Computed values

rev-vdW-DF2 gives TaW3S5Te3 [P3m1] a unit cell volume (Z = 1) of 250.5 Å³ and a volume per atom of 20.87 Å³.